DFT results

rhombohedral SrPdO₃ (space group R3̄c) / r2SCAN shifted to the HSE06 gap / n(E ⊥ c) at 589 nm: 5.54 / refractive index along the c axis at 589 nm: 5.17
trigonal SrPdRhO₆ (space group P312) / r2SCAN shifted to the HSE06 gap / n(E ⊥ c) at 589 nm: 1.13 / refractive index along the c axis at 589 nm: 1.76
trigonal TlCaLaCl₆ (space group P3̄1c) / r2SCAN+rVV10 shifted to the HSE06 gap / n(E ⊥ c) at 589 nm: 1.76 / refractive index along the c axis at 589 nm: 1.73
tetragonal Tl₂SnBr₆ (space group I4/m) / r2SCAN+rVV10 shifted to the HSE06 gap / n(E ⊥ c) at 589 nm: 2.26 / refractive index along the c axis at 589 nm: 2.25
tetragonal Tl₂TiI₂Cl₄ (space group I4/mmm) / r2SCAN+rVV10 shifted to the HSE06 gap / n(E ⊥ c) at 589 nm: 2.65 / refractive index along the c axis at 589 nm: 2.62
orthorhombic K₂SnF₆·H₂O (space group Fddd) / r2SCAN shifted to the HSE06 gap / index of refraction for a-polarized light (589 nm): 1.39 / refractive index n along [010] at λ = 589 nm: 1.41 / refractive index along the c axis at 589 nm: 1.40
trigonal RbPdInCl₆ (space group P312) / r2SCAN+rVV10 shifted to the HSE06 gap / n(E ⊥ c) at 589 nm: 1.83 / refractive index along the c axis at 589 nm: 1.78
tetragonal BaBi₂Al₄O₁₂ (space group I4/m) / r2SCAN shifted to the HSE06 gap / n(E ⊥ c) at 589 nm: 2.00 / refractive index along the c axis at 589 nm: 2.04
orthorhombic Tl₂SrO₄ (space group Pnma) / r2SCAN shifted to the HSE06 gap / index of refraction for a-polarized light (589 nm): 2.64 / refractive index n along [010] at λ = 589 nm: 2.54 / refractive index along the c axis at 589 nm: 2.62
CsLiAc2S4 (space group Cmcm) / r2SCAN+rVV10 shifted to the HSE06 gap / index of refraction for a-polarized light (589 nm): 2.23 / refractive index n along [010] at λ = 589 nm: 2.19 / refractive index along the c axis at 589 nm: 2.21
orthorhombic magnesium formate dihydrate (space group Pbca) / r2SCAN+rVV10 shifted to the HSE06 gap / index of refraction for a-polarized light (589 nm): 1.46 / refractive index n along [010] at λ = 589 nm: 1.60 / refractive index along the c axis at 589 nm: 1.58
triclinic C₈H₂₄N₄O₂₀P₄ (space group P1̄) / r2SCAN+rVV10 shifted to the HSE06 gap / n (λ = 589 nm, E at 39° to a): 1.54 / refractive index at 38° from [001] at a wavelength of 589 nm: 1.57 / index of refraction at 589 nm along a principal axis tilted 50° from b: 1.58